{"formula": "ReIr4", "sg": "I4/m", "xc": "MACE-MPA-0 (machine-learned potential)", "conventional cell volume (Z = 2) [Å³]": 145.0}
{"formula": "lanthanum orthoferrite", "sg": "R-3c", "xc": "DFT (PBEsol)", "conventional cell volume (hexagonal axes) [Å³]": 335.8, "number of formula units Z": 6}